First-principles data

With DFT (PBEsol), we obtain for tetragonal Au3V2 (I4/mmm, no. 139) a conventional cell volume of 153.2 Å³ and a number of atoms in the cell of 10.